Computed values

Compound, Symmetry, System, Theory, Result
tetragonal CuBe2GaS4, "I-4, tetragonal", element: Ga, r²SCAN, Vzz(Ga) 1.73 10²¹ V/m²; ηQ(Ga) 0.00; nuclear quadrupole coupling constant (NQCC) of gallium-69 7.16 MHz; pure quadrupole resonance frequency of ⁶⁹Ga 3.58 MHz
tetragonal Ba2GaN2, "I4/mmm, tetragonal", -, r²SCAN, Vzz(Ga) -22.17 10²¹ V/m²; ηQ(Ga) 0.00; pure quadrupole resonance frequency of ⁶⁹Ga 45.83 MHz; nuclear quadrupole coupling constant (NQCC) of gallium-69 91.67 MHz